Computed values

* In₂O₃ (110) (Ia3̄)/LiTa₃O₈ (110) (C2/c) junction: r2SCAN+rVV10 with HSE06 band edges VBM of In₂O₃ relative to LiTa₃O₈ 0.05 eV, CBM of In₂O₃ relative to LiTa₃O₈ -2.26 eV
* intermetallic Mn₅CoNi in R3m, -1% biaxial strain in the (0001) plane: HSE density of states within about 0.2 eV of the Fermi energy 0.788 states/eV per atom, energy difference ΔE with respect to the unstrained lattice 4.097 meV per atom, average in-plane normal stress (+ tensile, − compressive) -6.519 GPa
* intermetallic BaAg in Cmcm: r²SCAN Ba 5p PDOS per atom integrated over occupied states 6.0, Ba 5p-band center vs. E_F (occupied states) -14.48 eV, Ag 4d PDOS per atom integrated over occupied states 9.9, Ag 4d-band center vs. E_F (occupied states) -4.95 eV
* zirconium zinc antimonide (ZrZnSb₂) in P4/mmm: r²SCAN reflectivity at 450 nm 54 %, reflectivity at 550 nm 63 %, reflectivity at 633 nm 63 %, reflectivity at 650 nm 62 %
* niobium gallium carbide (Nb₂GaC) in R3m: r²SCAN superconducting gap parameter Δ 0.085 meV, superconducting London penetration depth 50 nm, ξ 910 nm, electronic specific heat coefficient γ including electron-phonon enhancement 5.9 mJ/(K² mol of formula units), electronic density of states N(E_F) for both spin directions 0.45 per eV per atom, unscreened plasma frequency 4.7 eV
* beta-Ga₂O₃, hafnium-zirconium pair (Hf_{Ga}–Zr_{Ga}): HSE binding energy of the complex (> 0 is attractive) for (Hf_{Ga}-Zr_{Ga})⁺² from Hf_{Ga}⁺¹ + Zr_{Ga}⁺¹ -0.28 eV
* AlSrSiN₃ in Cc: an estimate of Ce³⁺'s light (r2SCAN+U ΔSCF and a learned potential's force constants, scaled to measurement) estimated Ce³⁺ 5d–4f photoluminescence (PL) energy 2.33 eV
* titanium tantalum oxide (Ti₅TaO₁₂) in C2/m: r2SCAN+U elastic shear modulus 116 GPa, Young's modulus 298 GPa, ν 0.29, D_calc 5.26 g cm⁻³, hydrostatic bulk modulus 230 GPa, A^U 1.4
* Ba3Sr3Sb4As2 in P-62m: r2SCAN with spin–orbit coupling VB spin splitting 0.00 meV, conduction-band spin splitting 0.00 meV
* Y2AlAg in Fm-3m: r²SCAN density of states within about 0.2 eV of the Fermi energy 0.624 states/eV per atom, average Fermi velocity 3.347 10⁵ m/s, polarization-averaged intraband plasma energy 3.098 eV, product of resistivity and electron mean free path, averaged over directions 20.91 10⁻¹⁶ Ω m²
* Ge₈SiC₇ in P3m1: GFN1-xTB (tight binding) (remark: doubtful: it relaxed to a cell whose proportions differ from the given one's by over 8%; without LO-TO splitting) ω_max(Γ) 1130 cm⁻¹
* NpOSe in P4/nmm, +2.4% uniaxial strain along [100], other dimensions held: TASK net magnetic moment μ 1.00 μB/atom
* ruthenium molybdenum silicide (Ru₂MoSi) in P4/mmm: r²SCAN real permittivity ε′ at 633 nm 14, imaginary part of the dielectric function at 633 nm 34
* Rh₆CaSiAs₃ in P6̄m2: r²SCAN orbital-resolved DOS at E_F for Ca 3d (eV⁻¹ per Ca atom) 0.16, orbital-resolved DOS at E_F for Rh 4d (eV⁻¹ per Rh atom) 0.56, orbital-resolved DOS at E_F for Si 3p (eV⁻¹ per Si atom) 0.13, orbital-resolved DOS at E_F for As 4s (eV⁻¹ per As atom) 0.034, orbital-resolved DOS at E_F for As 4p (eV⁻¹ per As atom) 0.26
* C22H8F8 in P-1, H vacancy, site 2i at 0.52 0.44 0.86: r2SCAN+rVV10 with HSE06 band edges zero-phonon line (ZPL) for hole capture at q = -1 2.98 eV, structural relaxation energy after a defect of charge -1 captures a hole 0.49 eV, mean energy of the phonons coupled to hole capture by a centre of charge -1 110 meV, crossing-point barrier for nonradiative multiphonon hole capture by the center in charge state -1 3.17 eV, photoluminescence peak energy for radiative recombination of a valence-band hole with the defect in charge state -1 2.49 eV, luminescence band width at room temperature for capture of a hole by the defect with charge -1 0.55 eV
* bismuth magnesium oxide (Bi₂Mg₈O₁₁) in P2: r2SCAN+U net magnetic moment μ 0.00 μB/atom
* calcium bismuth oxide (Ca₂Bi₂O₅) in P2₁/c: r²SCAN elastic shear modulus 29.9 GPa, Young's modulus 76.8 GPa, ν 0.29, D_calc 6.77 g cm⁻³, hydrostatic bulk modulus 47.0 GPa, A^U 1.8 [observed: Ca2Bi2O5 (P-1): density 6.468 g/cm³ (from XRD lattice parameters)]
* LaBiOSeS in P4/nmm, (001) surface: r2SCAN+rVV10 surface formation energy 0.27 J/m^2
* C₆H₆N₄O₂ in P1̄: HISS computed electronic band gap 4.58 eV
* scandium rhodium antimonide (ScRh₂Sb) in I4/mmm: r²SCAN average interband dielectric loss factor ε″ over the 800–2500 nm band 21
* C₁₂H₆N₄ in P2₁/c: r2SCAN with spin–orbit coupling VB spin splitting 0.00 meV, valence-band spin-splitting coefficient α 0.00 eV Å, conduction-band spin splitting 0.00 meV, conduction band spin splitting parameter α_c 0.00 eV Å
* intermetallic VPd₈Cu₂ in C2/m: r²SCAN orbital-resolved DOS at E_F for V 3d (eV⁻¹ per V atom) 1.95, orbital-resolved DOS at E_F for Pd 4d (eV⁻¹ per Pd atom) 0.68, orbital-resolved DOS at E_F for Cu 3d (eV⁻¹ per Cu atom) 0.23
* intermetallic VMn₂Al₅ in I4/mmm, neutral hydrogen in an interstitial position (Hᵢ), 32-atom cell: SOGGA density of states within about 0.4 eV of the Fermi energy 0.544 states/eV per atom, spin polarization around the Fermi energy -25.79 %, total spin moment per cell 16.66 Bohr magnetons, max. atomic spin moment m_s 2.299 Bohr magnetons
* Sb3AlN3As in Pm: HSE computed electronic band gap 0.00 eV